r2SCAN+rVV10 with HSE06 band edges gives a Mg(OH)<sub>2</sub>/SnS van der Waals heterostructure an electron barrier from SnS into Mg(OH)<sub>2</sub> of 1.83 eV.

r2SCAN predicts that Ni6GeB2 [Immm] has a N(E<sub>F</sub>) of 0.55 per eV per atom.

HISS+SOC predicts that the (10-10) surface of KRhSe2 [P-3m1] (13.2 Å film) (remark: doubtful: it includes the strain energy of another functional's geometry) has a surface energy of 0.52 J/m².

HSE06 + spin-orbit coupling gives conduction electrons in tetragonal barium peroxide a thermopower S with 1e+18 carriers/cm³ at 300 K of -438 μV/K, a thermopower S with 1e+19 carriers/cm³ at 300 K of -244 μV/K and a thermopower S with 1e+20 carriers/cm³ at 300 K of -86 μV/K.

isotropic Eliashberg theory in r2SCAN gives In3Se2S2 [C2/m] a superconducting critical temperature T<sub>c</sub> (isotropic Migdal–Eliashberg, r2SCAN, with any spin–orbit coupling correction) of 2.9 K.

r2SCAN predicts that monoclinic Au<sub>3</sub>SiSn<sub>2</sub> [#15] has an electron occupation of the 5d subshell per gold atom of 9.6, a mean energy of the filled gold 5d states measured from the Fermi level of -5.23 eV, an electron occupation of the 5s subshell per tin atom of 1.7, a mean energy of the filled tin 5s states measured from the Fermi level of -7.08 eV, an electron occupation of the 5p subshell per tin atom of 2.6 and a mean energy of the filled tin 5p states measured from the Fermi level of -3.50 eV.

r2SCAN+rVV10 gives monoclinic SSeZr [#11] an electron effective mass of 0.74 m_0.

r2SCAN+rVV10 predicts that monoclinic Br<sub>6</sub>PbZr [#12] has a V<sub>zz</sub>(Pb) of 14.2 ×10²¹ V/m², an EFG asymmetry parameter η at the Pb site of 0.73, a V<sub>zz</sub>(Zr) of 1.01 ×10²¹ V/m², an EFG asymmetry parameter η at the Zr site of 0.01, a Zr quadrupolar coupling constant C<sub>Q</sub> (absolute value) of 4.30 MHz and a highest Zr NQR frequency of 1.29 MHz.

r2SCAN gives tetragonal AuNbTi<sub>2</sub> [#123] a wavelength of the dip in R(λ) of 400 nm and a dip reflectance of 50 %.

r2SCAN gives orthorhombic B<sub>4</sub>Mo<sub>2</sub>NbTa [#38] a DOS at E<sub>F</sub> with SOC of 0.38 per eV per atom.

r2SCAN predicts that HfTiV2Ge2 [I4mm] has a resistivity × MFP, worst axis of 40.9 ×10⁻¹⁶ Ω m².

PET-OMAD-S (machine-learned potential) predicts that monoclinic AlInMgS<sub>2</sub>Se<sub>2</sub> [#5] has a bulk modulus K of 33 GPa.